compound & symmetry & case & theory & calculated lowest direct bandgap [eV] \\
\hline
tetragonal ordered RbO₄I₀.₅Br₀.₅ & I-4m2, tetragonal & - & rev-vdW-DF2 & 2.719 \\
tetragonal KNaLiVTe₄ & I-4, tetragonal & - & DFT-LDA & 0.245 \\
trigonal CdZn₅S₄Se₂ & P3m1, trigonal & applied [0001]–[11-20] shear of +4.5% & DFT-LDA & 1.253 \\
monoclinic Cs₂BaCd₂S₄ & C2/m, monoclinic & - & hybrid DFT (HSE06) & 2.857 \\
triclinic ordered AgAl₀.₂₅Ga₀.₇₅Te₂ & P1, triclinic & - & M06-2X & 4.103 \\
monoclinic ordered SnS₀.₄Se₀.₂Te₀.₄ & C2/m, monoclinic & same cell size and shape as Pb₅S₂SeTe₂ & DFT (r2SCAN) & 0.196 \\
orthorhombic MgSi₂O₅ & Cmcm, orthorhombic & - & hybrid DFT (HSE06) & 6.806 \\
Ga5P3Sb2 & R3m & - & HISS & 0.787 \\